{"formula": "Te2SO3", "sg": "P21", "xc": "r2SCAN+rVV10", "volume of the conventional unit cell (Z = 12) [Å³]": 1388}